Simulation summary

Calculations on Zr$_2$AlTlO$_6$ in No. 38 with PBE yield a cell volume V (20 atoms) of 371.8 Å³ and a volume per atom of 18.59 Å³.